Calculated properties

1. barium ruthenium oxide (BaRu₂O₈) in C2/m, No. 12, (1 1 0) facet, 14.1 Å thick: HSE (remark: doubtful) computed band gap 1.00 eV
2. C₁₀H₇P₃ in P-1, No. 2: HSE06+D3 computed band gap 2.52 eV
3. MgHF₃ in P2₁/m, No. 11: HSE computed band gap 9.57 eV
4. strontium rhodium boride (Sr₃Rh₈B₆) in Fmmm, No. 69: r²SCAN states at the Fermi level per eV per atom of its element (Sr 4d) 0.13, states at the Fermi level per eV per atom of its element (Rh 4d) 0.28, states at the Fermi level per eV per atom of its element (B 2p) 0.25
5. mercury gallium chloride (HgGaCl) in P-1, No. 2: r2SCAN+rVV10 cohesive energy 2.20 eV/atom, density 6.28 g/cm³, formation energy with spin-orbit coupling -0.513 eV/atom
6. CsNbN2 in Fd-3m: r²SCAN bulk over shear modulus 3.07, longitudinal sound speed 5.56 km/s, transverse sound speed 2.65 km/s, mean sound speed 2.98 km/s, Debye temperature 317 K, minimum lattice thermal conductivity 0.77 W/(m K)
7. Pd₂TiIn intermetallic in Fm-3m, No. 225, (1 1 0) facet, terminated by Pd₂TiIn over Pd₂TiIn: r²SCAN work function 4.34 eV
8. SrZnC₂O₆ in R-3, No. 148: r²SCAN shear modulus 32.5 GPa, Young's modulus 87.5 GPa, Poisson ratio 0.35, density 3.92 g/cm³, hydrostatic bulk modulus 89.8 GPa, universal anisotropy index 2.3
9. Y₅Sc₄Pd₄ intermetallic in I4/m, No. 87: r²SCAN states at the Fermi level 1.02 per eV per atom
10. BaCa₂LaRu intermetallic in P4/mmm, No. 123: r²SCAN (remark: metallic, and in good metals electrons carry most of the heat) bulk over shear modulus 1.79, longitudinal sound speed 3.52 km/s, transverse sound speed 1.99 km/s, mean sound speed 2.21 km/s, Debye temperature 197 K, minimum lattice thermal conductivity 0.37 W/(m K)
11. film of cubic NaBr(100) on cubic Ge(100), lattice match 4: r2SCAN+rVV10 work of separation 0.308 J/m², shortest distance across 2.90 Å, interface dipole -1.03 eV
12. SrB₂Se₄ in R-3, No. 148: r2SCAN+rVV10 volume 25.3 Å³ per atom